Simulation summary

A (40-3)-oriented surface of monoclinic La2Co (C2/m, monoclinic) (spin-restricted) was studied in r2SCAN meta-GGA, where its work function equals 2.55 eV.
Within DFT (PBEsol), a (110) film of ScPtSn (about 9 Å thick) is found to have a work function of 3.89 eV.
Within HSE06 hybrid DFT, a (010) film of InPd4Sb3 (roughly 11 angstroms thick, using the ordered phase's crystallographic axes, outermost antimony atoms replaced by arsenic) is found to have a work function of 4.96 eV.
Within DFT (PBEsol), a (001) film of Ag4Cu (~11 Å slab cut parallel to {103} of the tetragonal parent structure, with Pd occupying the outermost Ag sites) is found to have a work function of 4.85 eV.
A (10-12)-oriented surface of hexagonal Ca3Mg2As3 (P63/mcm, hexagonal) was studied in r²SCAN+rVV10, where its work function equals 3.57 eV.
Within r2SCAN meta-GGA, a (001)-oriented surface of tetragonal TiVGe (P4/nmm, tetragonal) (d_slab = 7.0 Å) is found to have a work function of 3.33 eV.
Within r²SCAN+rVV10, the (311) surface of Li2CdSb (Fm-3m) is found to have a work function of 3.61 eV.
A (10-11)-oriented surface of rhombohedral Nb7Mn6 (R-3m, rhombohedral) (d_slab = 4.2 Å) was studied in DFT (PBEsol), where its work function equals 4.02 eV.
Within r2SCAN meta-GGA, a (10-10)-oriented surface of rhombohedral Sc4Zn3Ga (R-3m, rhombohedral) is found to have a work function of 3.60 eV.
Within DFT (PBEsol), a (110)-oriented surface of tetragonal TiV2 (I4/mmm, tetragonal) is found to have a work function of 4.67 eV.
A (10-10)-oriented surface of trigonal Pd2Au3CuSn6 (P-3m1, trigonal) (d_slab = 10.9 Å) was studied in r2SCAN meta-GGA, where its work function equals 4.38 eV.
Within r2SCAN meta-GGA, a (100)-oriented surface of orthorhombic Ho3Ru2Ge3 (Cmcm, orthorhombic) (terminated by Ho3Ru2Ge3 over Ho3Ru2Ge3) is found to have a work function of 4.18 eV.
Within r2SCAN meta-GGA, a (310)-oriented surface of γ′-Fe4N (Pm-3m, cubic) is found to have a work function of 4.08 eV.
Within r2SCAN meta-GGA, a (10-10)-oriented surface of hexagonal Y3SnN2 (P63/mmc, hexagonal) is found to have a work function of 2.79 eV.
A (001)-oriented surface of tetragonal Sr2Ir4AlSi3 (P-4m2, tetragonal) (terminated by half a plane of Sr over Si) was studied in r2SCAN meta-GGA, where its work function equals 1.62 eV.
A (10-10)-oriented surface of hexagonal CePt2B (P6222, hexagonal) (terminated by half a plane of Pt over Pt) was studied in r2SCAN meta-GGA, where its work function equals 3.92 eV.
The (001) surface of Sr4YIn5 (P4/mmm) (ending in half a plane of Sr over In, Sr, In, Sr and In) was studied in r2SCAN meta-GGA, where its work function equals 2.11 eV.
Within r²SCAN+SOC, a (10-10)-oriented surface of hexagonal Ti6PtGe2 (P-62m, hexagonal) (d_slab = 18.6 Å) is found to have a work function of 4.08 eV.
Within r2SCAN meta-GGA, a (213)-oriented surface of tetragonal FeRhAl2 (I4/mmm, tetragonal) is found to have a work function of 4.48 eV.
A (10-10)-oriented surface of hexagonal DyPdZn (P-62m, hexagonal) (terminated by half a plane of Zn over Pd) was studied in r2SCAN meta-GGA, where its work function equals 3.76 eV.
A (100)-oriented surface of cubic Co21Ge2B6 (Fm-3m, cubic) (terminated by half a plane of Ge over B) was studied in r2SCAN meta-GGA, where its work function equals 4.60 eV.
A (310)-oriented surface of orthorhombic Sr2Ag2Al (Immm, orthorhombic) was studied in r2SCAN meta-GGA, where its work function equals 3.06 eV.
A (101)-oriented surface of orthorhombic BaCuSb2 (Cmcm, orthorhombic) was studied in r²SCAN+rVV10, where its work function equals 3.71 eV.
Within DFT (PBEsol), a (110)-oriented surface of tetragonal MnFe3 (P4/mmm, tetragonal) (d_slab = 7.8 Å) is found to have a work function of 4.99 eV.
Within r2SCAN meta-GGA, a (010)-oriented surface of orthorhombic MnFe3Co (Imm2, orthorhombic) (d_slab = 7.0 Å) (remark: doubtful) is found to have a work function of 4.75 eV.
A (101)-oriented surface of tetragonal DyCoGa5 (P4/mmm, tetragonal) (terminated by Dy over Ga) was studied in r2SCAN meta-GGA, where its work function equals 2.92 eV.
Within HISS, a (101)-oriented surface of tetragonal Ca5Pd4Ag (P4/mmm, tetragonal) (d_slab = 3.4 Å) is found to have a work function of 3.08 eV.
The (20-1) surface of Eu4ZrN4 (C2/m) was studied in r2SCAN meta-GGA, where its work function equals 2.48 eV.
The (111) surface of CeNi2As2 (P4/nmm) was studied in r2SCAN meta-GGA, where its work function equals 3.86 eV.
A (010)-oriented surface of monoclinic Hf4NbC2N3 (Cm, monoclinic) (d_slab = 6.8 Å) was studied in r²SCAN+D3(BJ), where its work function equals 2.54 eV.
Within r2SCAN meta-GGA, a (100)-oriented surface of monoclinic Cu2RhO5 (C2/c, monoclinic) is found to have a work function of 6.40 eV.
A (01-12)-oriented surface of trigonal W2Pt2C (P-3m1, trigonal) was studied in r2SCAN meta-GGA, where its work function equals 4.74 eV.